Simulation summary

Formula, Symmetry, Functional, Remark, Magnetic moment per formula unit [μB]
Ni2Ti3Cu3Al2, Pm, TM, another spin order may be lower, 1.31
Cu11V6O26, P-1, r2SCAN+U, -, 0.00
Ca3PtAu4, "P-6, No. 174", r²SCAN, -, 0.00
L12 TaRh3, "Pm-3m, No. 221", BLYP, -, 0.00
MnRuNiAl, "F-43m, No. 216", r²SCAN, -, 4.06
Be15Sn16CP32, "P-4, No. 81", r²SCAN, -, 0.00
PbSnF4, Aem2, r2SCAN+rVV10, -, 0.00
CdGeN2, "Pna21, No. 33", r2SCAN+rVV10, -, 0.00